First-principles data

According to hybrid DFT (HSE06), hexagonal tricobalt nitride (+1.6% biaxial strain in the (10-10) plane, other dimensions held) has a density of states within about 0.2 eV of the Fermi level of 0.126 states/eV per atom, a spin polarisation near the Fermi level of -1.01 % and a largest spin moment on one atom of 1.531 μB. According to vdW-DF-C09, monoclinic Hf2VS4Se2 [Cm] has a density of states within about 0.2 eV of the Fermi level of 0.476 states/eV per atom, a spin polarisation near the Fermi level of 87.00 % and a largest spin moment on one atom of 1.183 μB. At the hybrid DFT (HSE06) level, rhombohedral NiSnTe2 [R-3m] shows a density of states within about 0.2 eV of the Fermi level of 0.580 states/eV per atom and a mean Fermi velocity of 7.712 10⁵ m/s. At the r2SCAN+rVV10 level, tetragonal SrScNiAs2 [I-4m2] shows a density of states within about 0.2 eV of the Fermi level of 0.630 states/eV per atom. According to DFT (LDA), trigonal Fe3Al2Si [P-3m1] (+2% biaxial strain in the (0001) plane) has a density of states within about 0.2 eV of the Fermi level of 0.905 states/eV per atom, a spin polarisation near the Fermi level of -44.80 % and a largest spin moment on one atom of 0.438 μB. According to r2SCAN+D3(BJ), trigonal Hf2VS2Se4 [P3m1] (on the lattice of Hf2ZrS2Se4) has a density of states within about 0.2 eV of the Fermi level of 0.264 states/eV per atom, a spin polarisation near the Fermi level of 78.65 % and a largest spin moment on one atom of 1.494 μB. At the DFT (LDA) level, Hf2TiSe3Te3 [P3m1] shows a density of states within about 0.2 eV of the Fermi level of 0.302 states/eV per atom. At the DFT (PBEsol) level, tetragonal Ti4CuAl [P4/mmm] (+1.5% biaxial strain in the (110) plane) shows a density of states within about 0.2 eV of the Fermi level of 0.967 states/eV per atom, an energy relative to the unstrained cell of 3.006 meV/atom and a mean in-plane stress, positive in tension of 1.901 GPa.